NASICON-type calcium titanium phosphate, at 300 K by r2SCAN → median vg (heat carriers) 2.4 km/s